Zr2PtNiGe2 (No. 160); MACE-MPA-0 (machine-learned potential); unit cell volume (hexagonal axes): 333.2 Å³; number of formula units Z: 3
V2WO7 (No. 4); r2SCAN+U+rVV10; unit cell volume (Z = 8): 848.8 Å³
RuCo2NiSi8 (No. 123); GFN1-xTB (tight binding) (remark: doubtful: it relaxed to a cell whose proportions differ from the given one's by over 8%); volume of the unit cell (Z = 1): 177.0 Å³; volume per atom: 14.75 Å³
ZrTi3Nb2N6 (P4/mmm); DFT-r2SCAN; unit cell volume: 125.1 Å³; number of formula units Z: 1; volume per atom: 10.42 Å³
LiPdRuF6 (No. 149); r2SCAN+rVV10; volume of the unit cell (9 atoms): 105.9 Å³; volume per atom: 11.77 Å³
D022 TaPt3 (I4/mmm); SCAN+rVV10; cell volume V: 120.4 Å³; number of formula units Z: 2
RbCN (Pmmn); TM; unit cell volume: 152.6 Å³; number of atoms in the cell: 6; volume per atom: 25.44 Å³
HfSiSe (P4/nmm); PET-OMat-S (machine-learned potential); unit cell volume (6 atoms): 110.3 Å³
ScHf2Zn2 (No. 63); DFT-r2SCAN; unit cell volume (20 atoms): 378.4 Å³
bixbyite Ni2O3; r2SCAN+U; volume of the unit cell: 756.0 Å³; number of atoms in the cell: 80; volume per atom: 9.450 Å³
HfFeNiSi2 (No. 119); AM05; unit cell volume: 131.5 Å³; number of atoms in the cell: 10
CeAuSn (No. 186); DFT-PBEsol; cell volume (Z = 2): 143.7 Å³; volume per atom: 23.94 Å³
La5V3O7S6 (Pmmn); r2SCAN+rVV10; unit-cell volume (Z = 2): 693.8 Å³; volume per atom: 16.52 Å³
Y4Ir2Pd (No. 12); HISS; unit cell volume (14 atoms): 318.4 Å³
YSc4GaN6 (P-3m1); r2SCAN-L; volume of the unit cell (Z = 1): 138.9 Å³
Li3Cr2VO6 (No. 12); r2SCAN+U; volume of the unit cell: 211.9 Å³; number of atoms in the cell: 24
BaSeP2O8 (No. 12); DFT-PBEsol; conventional cell volume (Z = 2): 333.0 Å³
Ag2ZnSiO4 (No. 7); DFT-r2SCAN; volume of the unit cell (16 atoms): 207.5 Å³
Rb2CdNiF6 (No. 225); DFT-PBEsol (remark: not the ground state); unit-cell volume: 601.3 Å³; number of formula units Z: 4
PdSi64 (P-43m); DFT-r2SCAN; unit cell volume (65 atoms): 1299 Å³; volume per atom: 19.98 Å³
Ga2Al3B3N8 (No. 187); MACE-MPA-0+D3(BJ) (machine-learned potential); cell volume V (Z = 1): 187.4 Å³
LuOBiS2 (No. 129); rev-vdW-DF2; unit cell volume: 209.7 Å³; number of formula units Z: 2
Sc4FeAl3 (No. 229); DFT-r2SCAN; volume of the conventional unit cell (Z = 2): 299.0 Å³
LiScHfZrO6 (No. 82); DFT-PBE; unit-cell volume (20 atoms): 251.1 Å³